Calculated properties

CdBaPF (P4/nmm) (carriers: holes) was studied in HSE06 without spin-orbit coupling, at 300 K, where its hole density-of-states effective mass (HSE06, no SOC) equals 2.70 m_e.